DFT results

r²SCAN run on CdCu2GeS2Te2 (C2) finished: heat capacity at constant volume (50 K) = 75.2 J/(mol K), heat capacity at constant volume (100 K) = 132.8 J/(mol K), heat capacity at constant volume (200 K) = 176.0 J/(mol K), heat capacity at constant volume (298 K) = 188.0 J/(mol K), heat capacity at constant volume (600 K) = 196.8 J/(mol K), heat capacity at constant volume (1000 K) = 198.4 J/(mol K)